Simulation summary

- MnAg3 (space group Pm-3m): SevenNet-l3i5 (machine-learned potential) (remark: not the ground state) cell volume 69.12 Å³, number of atoms in the cell 4, volume per atom 17.28 Å³
- V2CdO6 (space group #38): r2SCAN+D3(BJ)-ATM cell volume (Z = 2) 304.1 Å³, volume per atom 16.89 Å³
- HgTe (space group #216): PBE cell volume (8 atoms) 294.9 Å³
- Al2Y3Mg (space group #123): PBEsol unit-cell volume 143.2 Å³, number of formula units Z 1
- ordered InP0.4As0.6 (space group #5): r2SCAN unit cell volume (20 atoms) 547.0 Å³
- Nb2TaN3 (space group #71): SevenNet-l3i5 (machine-learned potential) unit cell volume (12 atoms) 132.0 Å³, volume per atom 11.00 Å³
- MgCa3N (space group #221): HSE06 cell volume 125.6 Å³, number of formula units Z 1, volume per atom 25.11 Å³
- L10 PdAu (space group P4/mmm): rev-vdW-DF2 unit cell volume 32.40 Å³, number of formula units Z 1, volume per atom 16.20 Å³
- Lu2H3 (space group P42/mcm): r2SCAN conventional cell volume (Z = 2) 125.5 Å³, volume per atom 12.55 Å³
- ZrTa2C3 (space group #139): PBEsol conventional cell volume (Z = 2) 137.7 Å³
- Cr4Na3F12 (space group #148): r2SCAN+U conventional cell volume (hexagonal axes) 743.9 Å³, number of atoms in the cell 57
- La2Rh4FeBi3 (space group P-4m2): PBEsol (remark: not the ground state) unit cell volume 214.4 Å³, number of atoms in the cell 10
- TiZr2Ca3O9 (space group #62): r2SCAN volume of the conventional unit cell (60 atoms) 739.8 Å³
- Sb2STe2 (space group #6): r2SCAN+D3(BJ) volume of the conventional unit cell 305.1 Å³, number of atoms in the cell 10
- LuRe6Sn6 (space group P6/mmm): PET-OMAD-S (machine-learned potential) unit-cell volume 239.2 Å³, number of formula units Z 1, volume per atom 18.40 Å³
- GaAlCuAgSe4 (space group #6): HSE06 cell volume V (Z = 1) 187.7 Å³
- MoTiC (space group #156): SevenNet-0 (machine-learned potential) volume of the conventional unit cell 38.50 Å³, number of atoms in the cell 3, volume per atom 12.83 Å³
- ZnScInTe3 (space group P21/m): r2SCAN+rVV10 unit-cell volume (Z = 2) 359.9 Å³
- SnO2 (space group #12): r2SCAN+SOC unit cell volume 252.0 Å³, number of formula units Z 6
- SnGeSc4Te8 (space group #160): r2SCAN unit-cell volume (hexagonal axes) 1399 Å³, number of formula units Z 3
- TiNi3Pt4 (space group I4/mmm): r2SCAN cell volume V 216.8 Å³, number of atoms in the cell 16
- MgO: r2SCAN unit-cell volume (8 atoms) 74.32 Å³, volume per atom 9.290 Å³
- SrCu5Ga7 (space group Imm2): r2SCAN cell volume V (Z = 2) 397.0 Å³
- BiYBa2O2Te3 (space group #8): PBEsol volume of the conventional unit cell (18 atoms) 516.6 Å³, volume per atom 28.70 Å³
- TiNiNa2O4 (space group #10): CHGNet 0.3.0 (machine-learned potential) unit cell volume 86.36 Å³, number of formula units Z 1, volume per atom 10.80 Å³
- BaHgS2 (space group I4/mcm): PBEsol cell volume V 387.4 Å³, number of formula units Z 4, volume per atom 24.21 Å³
- AuRuGe2 (space group #31): PBEsol unit cell volume (Z = 2) 129.5 Å³
- TaCsAs2O8 (space group #12): LDA volume of the conventional unit cell 403.1 Å³, number of formula units Z 2, volume per atom 16.79 Å³
- TiNb2ZrSi4 (space group #25): PET-OMat-S (machine-learned potential) (remark: doubtful: this method may have relaxed the cell to another structure than the given one) cell volume V 131.1 Å³, number of formula units Z 1
- Ti2OsPtSb2 (space group I-42d): r2SCAN unit-cell volume 469.2 Å³, number of formula units Z 4
- Y2Ru2Zn (space group Immm): LDA volume of the unit cell (Z = 2) 187.8 Å³
- ZnCuMn3 (space group #107): r2SCAN unit cell volume 136.9 Å³, number of atoms in the cell 10